Simulation summary

We ran hybrid DFT (HSE06) on the (221) face of Ba₃Sc(CO₃)F₇ (Cmcm) (top layer F, then O, from the bulk band edges) and found that its E_vac − E_CBM is 0.64 eV.
When Zr₆CdIn (Pm3̄) (m/n superlattice, m = 1, n = 1) is calculated with revTPSS (remark: doubtful: it includes the strain energy of another functional's geometry), the formation energy is -0.20 eV atom⁻¹.